{"compound": "Zr2AlC MAX phase", "space_group": "P63/mmc", "system": "spin-orbit: if heavy", "method": "phonons alone in r²SCAN, at 300 K", "phonon-limited resistivity at 300 K in r2SCAN, with any correction for spin-orbit coupling [μΩ cm]": 23.47, "mean free path of electrons at 300 K in r2SCAN, with any correction for spin-orbit coupling [nm]": 8.5}
{"compound": "AcCd2Al2", "space_group": "I4/mmm", "system": "spin-orbit: if heavy", "method": "the Boltzmann equation for a metal (on r²SCAN's electron-phonon coupling, with PBEsol's spin-orbit correction)", "phonon-limited resistivity at 300 K in r2SCAN, with any correction for spin-orbit coupling [μΩ cm]": 13.45, "phonon-limited resistivity at 300 K along the best direction in r2SCAN, with any correction for spin-orbit coupling [μΩ cm]": 12.44, "ratio of the highest to the lowest resistivity by direction in r2SCAN, with any correction for spin-orbit coupling": 1.29, "mean free path of electrons at 300 K in r2SCAN, with any correction for spin-orbit coupling [nm]": 17.0, "Drude lifetime of the electrons at 300 K [fs]": 18.0, "resistivity at 300 K of a square wire 8 nm wide in r2SCAN, with any correction for spin-orbit coupling [μΩ cm]": 41.6}
{"compound": "ScNb2GeC", "space_group": "Cmcm", "system": "spin-orbit: if heavy", "method": "phonons alone in r²SCAN, at 300 K", "phonon-limited resistivity at 300 K in r2SCAN, with any correction for spin-orbit coupling [μΩ cm]": 37.80, "mean free path of electrons at 300 K in r2SCAN, with any correction for spin-orbit coupling [nm]": 4.8}
{"compound": "Ti2InN", "space_group": "P63/mmc", "system": "spin-orbit: if heavy", "method": "phonons alone in r²SCAN, at 300 K", "phonon-limited resistivity at 300 K in r2SCAN, with any correction for spin-orbit coupling [μΩ cm]": 33.76, "mean free path of electrons at 300 K in r2SCAN, with any correction for spin-orbit coupling [nm]": 6.5}